DFT results

At the DFT-HSE06 level, the O_{N} defect in BeCN2 (space group I-42d, no. 122) shows a transition level above valence band (+1/-1) of 3.01 eV and a transition level below conduction band (+1/-1) of 2.80 eV.

According to DFT-r2SCAN, YRh2Ga3 intermetallic (space group Cmcm, no. 63) has a reflectance (450 nm) of 40 %, a reflectance (550 nm) of 49 %, a reflectance (633 nm) of 61 % and a reflectance (650 nm) of 60 %.